Co3AlNi2 (space group P3m1); r2SCAN (remark: another spin order may be lower); magnetic moment 6.31 μB/formula unit
B2 rhodium aluminide (space group No. 221); PBE; total spin moment 0.00 μB per formula unit
chalcopyrite MgSiSb2; r²SCAN+rVV10; total spin moment 0.00 μB/formula unit
Cs3AgSe (space group No. 62); r2SCAN; magnetic moment 0.00 μB per formula unit
RbCoGaF6 (space group P-31m); r2SCAN (remark: another spin order may be lower); magnetic moment 3.24 μB per formula unit
WGaSi (space group Cmce); r2SCAN; total spin moment per formula unit 0.00 μB
B20 manganese silicide; PBEsol; net moment 0.92 μB per formula unit
FeCu5Ga2 (space group No. 123); r2SCAN; total spin moment 2.59 μB/formula unit
K2FeVF6 (space group Fm-3m); r2SCAN (remark: the magnetic order is undecided); total magnetic moment 0.00 μB/formula unit
TaMnCrS6 (space group No. 8); optB86b-vdW (remark: another spin order may be lower); magnetic moment 5.88 μB per formula unit
V2O5 (space group C2/m); r²SCAN+rVV10; magnetic moment per formula unit 0.00 μB
TiNiCo2 (space group No. 123); r2SCAN (remark: doubtful); magnetic moment 1.80 μB per formula unit
Co2AgAl (space group No. 156); r2SCAN (remark: another spin order may be lower); net magnetic moment per formula unit 3.64 μB
La2Al2O (space group No. 227); r2SCAN; total magnetic moment 0.00 μB per formula unit
InGa2Al2Sb5 (space group No. 5); HSEsol; magnetic moment per formula unit 0.00 μB
Ag2MgGeO4 (space group Pc); r²SCAN+rVV10; magnetic moment 0.00 μB/formula unit